We ran r2SCAN+rVV10 on P-3m1 Ta2C(01-11) on Cmcm YGe(010) and found that its work per unit area to separate the interface into two free surfaces is 3.09 J/m², its shortest interfacial contact distance is 2.18 Å and its work function of Ta2C minus that of YGe is 0.102 eV.
We ran r2SCAN+rVV10 on Pt3Si(110) on a BeS(110) substrate (remark: this method failed a lab check: work of separation) and found that its work per unit area to separate the interface into two free surfaces is 1.09 J/m².